CsZn4Ga3Al2Te3Se9 [P1] by r2SCAN+rVV10 => volume of the conventional unit cell 580.1 Å³, number of formula units Z 1